First-principles data

KRbMg2As2 in P4mm; LDA; volume of the conventional unit cell (6 atoms) 156.0 Å³; volume per atom 26.00 Å³
6H-SiC in P63mc; r²SCAN; volume of the conventional unit cell (Z = 6) 123.9 Å³
NbAu₂ in No. 191; MS2; volume of the conventional unit cell (3 atoms) 50.43 Å³
Sr2HfZrSb4 in P2/m; r²SCAN; volume of the conventional unit cell 242.2 Å³; number of formula units Z 1